First-principles data

formula  space group  theory  volume [Å³/atom]
CoGeS  P2_1, no. 4  DFT (r2SCAN)  14.3